formula, symmetry, functional, average interband ε₂ between 800 and 2500 nm
MoPt14Cu, P4/mmm, r²SCAN, 94
MgPd2In, P4/mmm, r²SCAN, 15
YSc3Ga4, P4/mmm, r²SCAN, 28
La6Ir2Se3S, C2/m, r2SCAN+rVV10, 19